[r2SCAN+rVV10] RbBS2 in R-3c: occupation n_4p per Rb atom = 6.0, VBM-referenced center of mass of the occupied Rb 4p partial DOS = -10.04 eV, occupation n_2p per B atom = 2.3, occupation n_3p per S atom = 4.6, VBM-referenced center of mass of the occupied S 3p partial DOS = -2.27 eV
[LDA] CH4N2Se in P4/nmm, #129 (remark: doubtful: it relaxed to a cell whose proportions differ from the given one's by over 8%): Hill-averaged shear modulus G_H = 11.51 GPa, E_VRH = 30.45 GPa, elastic modulus C11 = 38.63 GPa, elastic modulus C12 = 15.84 GPa, elastic modulus C13 = 26.05 GPa
[r²SCAN] Ca3RuIn3Sn2 in P-62m: E_f = -0.47 eV per atom
[r²SCAN] Y2Ni3Rh in R-3m: E_f = -0.49 eV per atom
[MACE-MPA-0 (machine-learned potential)] B19 TiPd in Pmma: E_f = -0.55 eV per atom
[r²SCAN] Y3Ir2PdIn2Sn in Amm2: Pd-site V_zz = 4.72 ×10²¹ V/m², η_Q(Pd) = 0.21, Pd NQCC (absolute value) = 75.3 MHz, frequency of the uppermost Pd NQR line = 22.4 MHz, In-site V_zz = -3.66 ×10²¹ V/m², η_Q(In) = 0.96
[r²SCAN] VAgAl2 in P4/mmm, #123: imaginary part of the dielectric constant due to interband transitions at 3 eV = 19, imaginary part of the dielectric constant due to interband transitions at 5 eV = 10
[r2SCAN with HSE06 band edges] ZnAu2F8 in P21/c, #14, S incorporated on the F sublattice, Wyckoff site 4e at 0.44, 0.7, 0.28, growth conditions giving the lowest defect formation energy: defect formation energy at mid-gap = 5.10 eV
[r2SCAN+rVV10 with HSE06 band edges] BAs(110) (F-43m)/SiO2(01-11) (P3221) heterojunction: VBO (film − the substrate) = 3.61 eV, CBO (film − the substrate) = -2.50 eV
[MACE-MPA-0 (machine-learned potential)] V4C2SnGe in P-6m2, #187: Hill-averaged shear modulus G_H = 83.76 GPa, E_VRH = 214.2 GPa, elastic modulus C11 = 299.9 GPa, elastic modulus C12 = 111.4 GPa, elastic modulus C13 = 100.2 GPa, elastic modulus C33 = 237.7 GPa
[r²SCAN] Zr7Rh2Pt2 in Imm2, #44: ρλ figure of merit along the worst transport axis = 41.9 ×10⁻¹⁶ Ω m²
[r2SCAN+rVV10] C26H22N4O10Zn2 in P-1, #2: E_hull = 203 meV atom⁻¹, cohesive energy (E_coh) = 5.10 eV per atom, crystal density = 1.83 g/cm3
[GW (G0W0 from PBE)] In5Ga2P5As2 in R3m, #160: calculated minimum direct band gap = 0.850 eV
[HSE06] Nb6InS8 in P3, #143, neutral In on the S site (site 4 of 4), pure-element reservoirs, 30-atom supercell (remark: doubtful: it includes the strain energy of another functional's geometry): energy of formation = 3.92 eV
[PBEsol] Al5N2P3 in R3m, #160, -2.4% [11-20] uniaxial strain: strain energy per atom = 4.006 meV atom⁻¹, uniaxial tensile stress (negative in compression) = -3.476 GPa
[GFN1-xTB (tight binding)] In5As2P3 in R3m, #160: average volume per atom = 27.1 Å^3/atom
[r2SCAN+rVV10] Ba2BiAlS5 in Pnma, #62: B/G ratio = 1.68, P-wave velocity V_P = 3.72 km/s, shear-wave speed c_s = 2.14 km/s, mean sound velocity v_m = 2.38 km/s, θ_D = 237 K, κ_L,min = 0.50 W/(m K)
[r2SCAN+rVV10] HoBr3 in C2/m: CBM effective mass = 0.99 m0
[r²SCAN] La3Pd4As4 in Immm, #71: imaginary part of the dielectric constant due to interband transitions at 3 eV = 12, imaginary part of the dielectric constant due to interband transitions at 5 eV = 8.5
[r2SCAN+rVV10] Ba2TiS4 in Pnma, #62, (001) face, terminated by Ba over 2 S, from the bulk band edges: surface electron affinity = 2.45 eV
[r²SCAN] Cu4Ti7S16 in R3m, #160: ⟨V_Bader⟩(Cu) = 12.8 Å³, ⟨V_Bader⟩(Ti) = 8.9 Å³, ⟨V_Bader⟩(S) = 23.8 Å³
[r2SCAN+rVV10] Rb2YCl5 in Pnma, #62: E_hull = 0.0 meV atom⁻¹, cohesive energy (E_coh) = 4.15 eV per atom, crystal density = 3.22 g/cm3
[r2SCAN shifted to the HSE06 gap] SrSnTeO6 in P312, #149: index of refraction at 589 nm for light polarized perpendicular to the c-axis = 1.83, refractive index along the c axis at 589 nm = 1.78
[HSE06 + spin-orbit coupling] LiSi2B in P42/nmc, electrons: S at carrier concentration 1e+18 cm⁻³ and T = 600 K = -720 uV/K, S at carrier concentration 1e+19 cm⁻³ and T = 600 K = -522 uV/K, S at carrier concentration 1e+20 cm⁻³ and T = 600 K = -327 uV/K, S at carrier concentration 1e+21 cm⁻³ and T = 600 K = -144 uV/K